According to r2SCAN+rVV10, Ag₂Bi₂O₃ in P1 has a unit-cell volume (77 atoms) of 1360 Å³.